First-principles data

formula, symmetry, functional, total magnetic moment per atom [μB per atom]
BiSiTe3, "R-3, no. 148", r²SCAN+rVV10, 0.0